According to HSE06, as a correction to r2SCAN, a (100) slab of orthorhombic LaO3Sc in Pnma (atoms: as cut, against: GaAs) has a surface ionization potential from the HSE06 hybrid functional of 8.19 eV and a surface electron affinity (EA) from the HSE06 hybrid functional of 2.32 eV.

At the DD-r2SCANH level, a Se_P^0 center in AlPSe3 in C2/m (simulation box of 30 atoms) shows a total magnetization of the cell of 1 μ_B and a maximum site-projected spin moment of 0.247 μ_B.

According to r2SCAN meta-GGA, Bi6O12Se in R-3 has an energy separation between the two highest valence bands of 0.00 eV.

At the r2SCAN meta-GGA level, CoFe2Pd in Cmmm (biaxial ε∥ = +1.5%, (001) plane) shows a total magnetic moment per atom of 1.99 μB per atom.

According to r2SCAN meta-GGA, Co2NiZn8 in Immm has a formation energy from the elements of -0.03 eV atom⁻¹.

At the HSE06 with spin–orbit coupling level, electrons in gamma-MoC in P-6m2 shows a 900 K Seebeck coefficient when doped to 1e+18 carriers per cubic centimeter of 19 μV/K, a 900 K Seebeck coefficient when doped to 1e+19 carriers per cubic centimeter of 19 μV/K, a 900 K Seebeck coefficient when doped to 1e+20 carriers per cubic centimeter of 19 μV/K and a 900 K Seebeck coefficient when doped to 1e+21 carriers per cubic centimeter of 18 μV/K.

According to r2SCAN with spin–orbit coupling, NbFeIrZn in F-43m has an orbital moment of Fe for c-axis magnetisation of 0.073 μ_B, an orbital moment of Ir for c-axis magnetisation of 0.027 μ_B, a Fe orbital moment for magnetization along [110] of 0.064 μ_B and an Ir orbital moment for magnetization along [110] of 0.016 μ_B.

According to r2SCAN meta-GGA, MoPd4Au in Pmmm has a total DOS at the Fermi energy calculated with SOC of 0.59 per eV per atom.

According to r2SCAN+rVV10, RbSe2Y in P63/mmc has a Vzz(Se) of -0.33 ×10²¹ V/m² and a ηQ(Se) of 0.00.

According to r2SCAN meta-GGA, C10La4Y in Fmmm has a closest C–C contact distance of 1.29 angstrom, an Y–C nearest-neighbor distance of 2.60 angstrom and a La–C nearest-neighbor distance of 2.61 angstrom.

According to r2SCAN+rVV10, the ScCl3 homobilayer (remark: this method failed a lab check: normal stiffness) has a kn of 41.6 GPa/nm.

According to r2SCAN meta-GGA, Cu3Pd4 in C2/m (remark: elastically unstable) has a stiffness coefficient c44 of -27.3 GPa, a stiffness coefficient c55 of 59.2 GPa, a stiffness coefficient c66 of 15.4 GPa, a stiffness coefficient c15 of 12.6 GPa, a stiffness coefficient c25 of -5.6 GPa and a stiffness coefficient c35 of -9.7 GPa.

At the r2SCAN meta-GGA level, IrRu3 in Pmmn shows a total DOS at the Fermi energy calculated with SOC of 0.78 per eV per atom and an atomisation energy per atom including spin-orbit effects of 6.23 eV atom⁻¹.

At the r2SCAN meta-GGA level, PbSSe3Zn3 in P3m1 (lattice fixed to that of CdZn3SSe3) shows a lowest Γ-point phonon frequency excluding acoustic modes (imaginary reported as negative) of -30.61 cm^-1.

According to r2SCAN meta-GGA, shandite-type Co3In2S2 has an occupied S 3p band center relative to the Fermi level of -4.37 eV.

According to r2SCAN meta-GGA, AuGa4Y5 in P4/mmm has a stiffness coefficient c11 of 102 GPa, a stiffness coefficient c12 of 60.7 GPa, a stiffness coefficient c13 of 59.3 GPa, a stiffness coefficient c33 of 102 GPa, a stiffness coefficient c44 of 49.4 GPa and a stiffness coefficient c66 of 48.3 GPa.

At the r2SCAN+rVV10 level, C16H14MnN8 in P21/c shows a modulus of rigidity of 3.2 GPa, a Young's modulus E of 8.8 GPa, a Poisson ratio of 0.36, a density of 1.49 g/cc, a bulk modulus B of 9.6 GPa and a universal anisotropy index (5G_V/GR + KV/KR − 6) of 4.1.

At the r2SCAN+U level, the Cr–Er antisite pair in CrErO4 in I4122 (charge: 0) shows a site-exchange energy for two neighboring atoms of 4.12 eV.

According to r2SCAN meta-GGA, Co3Ga8Rh2 in Cmmm has a total magnetic moment per atom of 0.00 μB per atom.

At the DFT (PBEsol) level, a (110) slab of Ir3Se2Te4 in C2/m (3.9 Å thick layer) shows an E_surf of 0.94 J/m^2.

At the r2SCAN+U level, CrLuO3 in Pnma shows a calculated energy gap of 3.03 eV.

At the HSE06 hybrid DFT level, a (010) slab of FeMnO12V4 in C2 (terminated by 2 O over MnV2, from the bulk band edges) shows an E_vac − E_CBM of 5.24 eV.

According to r2SCAN+rVV10, monolayer GeS on Au(100) has an ideal work of separation (unrelaxed) of 1.020 J/m^2, a monolayer–substrate separation of 2.503 angstrom, a contact work function of 5.186 eV and a ΔE_vac on adding the sheet of -0.774 eV.

At the r2SCAN meta-GGA level, BaMg3Al2 in C2/m shows a stiffness coefficient c11 of 53.2 GPa, a stiffness coefficient c12 of 26.0 GPa, a stiffness coefficient c13 of 31.3 GPa, a stiffness coefficient c22 of 65.9 GPa, a stiffness coefficient c23 of 22.3 GPa and a stiffness coefficient c33 of 56.6 GPa.

At the r2SCAN with spin–orbit coupling level, AlIrBr6 in C2 shows a spin-orbit-induced spin splitting in the valence band of 5 meV, a valence-band spin-splitting coefficient α of 0.10 eV Å and a CB spin splitting of 0.00 meV.

According to r2SCAN with spin–orbit coupling, CsLuMnO3 in Cmcm has a magnetic anisotropy constant K of 0.19 MJ/m³ and a MCA energy of 0.14 meV per magnetic atom.

At the r2SCAN meta-GGA level, BaIn6Pd in P4/mmm shows an ε1 at 633 nm of -2.8 and an imaginary part of the dielectric constant at a wavelength of 633 nm of 25.

At the r2SCAN+D3(BJ) level, C4H12F4O2Te2Sn2 in P-1 shows a calculated energy gap of 3.43 eV.

According to r2SCAN with HSE06 band edges, a F_S center in BiGaIr2S6 in P21/m (Wyckoff site 2e at 0.05, 0.25, 0.8, growth conditions giving the lowest defect formation energy) has an E_f(q = +1, EF = E_VBM) of 0.57 eV, an E_f(q = 0, EF = E_VBM) of 1.86 eV and an E_f(q = -1, EF = E_VBM) of 2.33 eV.

At the r2SCAN meta-GGA level, Pd8AsP2 in Cm shows a Vzz(As) of 6.40 ×10²¹ V/m², a ηQ(As) of 0.08, a modulus of the arsenic nuclear quadrupole coupling e²Qq/h of 48.2 MHz, a frequency of the uppermost As NQR line of 24.1 MHz, a Vzz(P) of -1.30 ×10²¹ V/m² and a ηQ(P) of 0.28.

According to r2SCAN+rVV10, Cl3La3O6Re in P63/m has a modulus of rigidity of 56 GPa and a Young's modulus E of 143 GPa.

According to r2SCAN meta-GGA, Y4C2Sb in Cmcm has an avg. Bader charge (Y) of 1.65 e, an avg. Bader charge (C) of -2.30 e and an avg. Bader charge (Sb) of -1.90 e.